{"formula": "La₂YCuS₅", "sg": "Pnma", "xc": "DFT-r2SCAN", "number of electrons in occupied 3p states per S atom": 4.8, "centroid of the occupied S 3p PDOS (E_VBM = 0) [eV]": -2.81}
{"formula": "C₄H₈Cl₂CoO₂", "sg": "C2/c", "xc": "r2SCAN+rVV10 and HSE06", "wavenumber of the most intense infrared band [cm-1]": 862, "highest infrared intensity among the vibrational modes [km/mol]": 217, "ΣI_IR [km/mol]": 1577, "highest polar LO phonon frequency [cm-1]": 3128}
{"formula": "ThSnS₃", "sg": "P2₁/m", "xc": "MACE-MPA-0+D3(BJ) (machine-learned potential)", "average volume per atom [Å3/atom]": 23.9}
{"formula": "PtAsS", "sg": "P2₁3", "xc": "DFT-r2SCAN", "DOS at the Fermi level [per eV per atom]": 0.54}
{"formula": "CaRhPdIn", "sg": "F-43m", "xc": "DFT-r2SCAN", "Ca 3d projected DOS at the Fermi level (states/eV per Ca atom)": 0.22, "Rh 4d projected DOS at the Fermi level (states/eV per Rh atom)": 0.67, "Pd 4d projected DOS at the Fermi level (states/eV per Pd atom)": 0.33, "In 5s projected DOS at the Fermi level (states/eV per In atom)": 0.044, "In 5p projected DOS at the Fermi level (states/eV per In atom)": 0.59}
{"formula": "RbTcF₈", "sg": "P4/nmm", "xc": "DFT-HSE06", "theoretical E_g [eV]": 2.58}
{"formula": "CaNiZn", "sg": "C2/m", "xc": "DFT-r2SCAN", "L* value": 78, "a* value": 1, "CIE 1976 b* coordinate": 1, "chroma in the CIE L*a*b* colour space": 2}
{"formula": "MnPd₃Ge₂", "sg": "Pnma", "xc": "DFT-r2SCAN", "relative change in magnetic moment per unit volumetric strain, (dM/M)/(dV/V)": 0.42, "inverse volume compressibility [GPa]": 138}